First-principles data

Ag2GaAlS4 (space group I-4), (110) surface, ending in S over AgAl, from the bulk band edges by DFT-HSE06 => surface electron affinity 4.02 eV
Sr-åkermanite (MgSr2Si2O7) (space group P-42_1m), (001) surface plane, top layer 2 Sr, then 2 O, from the bulk band edges by DFT-r2SCAN => surface electron affinity -1.80 eV
(01-2)-oriented triclinic C18H20Cu2I2N2O4S2 surface (space group P-1), top layer H, then H, O, C, H, H, HI, CH, H, C2OH and CNS, from the bulk band edges by DFT-HSE06 => surface electron affinity 4.13 eV
(10-10)-oriented rhombohedral AuCsF6 surface (space group R-3), top layer F, then a half layer of F and F, from the bulk band edges by DFT-r2SCAN => surface electron affinity 6.31 eV
CaMg2Bi2 (space group P-3m1), (0001) surface, ending in half a plane of Ca over Bi, from the bulk band edges by DFT-HSE06 => surface electron affinity 1.35 eV
(101)-oriented tetragonal CoCu2Ba2O2S2 surface (space group I4/mmm), top layer CoO, then S, from the bulk band edges by DFT-HSE06 => surface electron affinity 2.41 eV
(131)-oriented monoclinic CdMg5S6 surface (space group C2/m), top layer CdMg5S6, then CdMg5S6, from the bulk band edges by DFT-HSE06 => surface electron affinity 2.63 eV
(110)-oriented tetragonal Co2K6O5 surface (space group P4_2/mnm), top layer CoO2, then 4 K, from the bulk band edges by DFT-HSE06 => surface electron affinity 0.30 eV
(100)-oriented tetragonal AlSr2BaO4F surface (space group I4/mcm), top layer Sr, then 2 O, from the bulk band edges by DFT-r2SCAN => surface electron affinity -1.02 eV
(100)-oriented X1-La2SiO5 surface, top layer O, then La, from the bulk band edges by DFT-HSE06 => surface electron affinity -0.26 eV
(110)-oriented tetragonal ZnO surface (space group I4/m), 17.4 Å thick layer by WC => surface electron affinity 4.51 eV; vs experimental value: ZnO (P63mc): surface electron affinity 4.2 eV (approximate value)
Sr4Ga(CN2)N3 (space group P21/c), (001) surface, ending in 2 Sr over N, from the bulk band edges by DFT-HSE06 => surface electron affinity -0.30 eV
(010)-oriented monoclinic HgCd3SeTe3 surface (space group Cm), 4.5 Å thick layer by DFT-r2SCAN => surface electron affinity 3.55 eV
BiIrSe (space group P213), (100) surface, ending in BiSe over Ir, from the bulk band edges by DFT-r2SCAN => surface electron affinity 4.24 eV
(01-12)-oriented α-GaF3 surface, top layer a half layer of F, then F and Ga, from the bulk band edges by DFT-HSE06 => surface electron affinity 5.57 eV
(11-20)-oriented rhombohedral KHS surface (space group R3m), 9.8 Å thick layer by DFT (LDA) => surface electron affinity 2.21 eV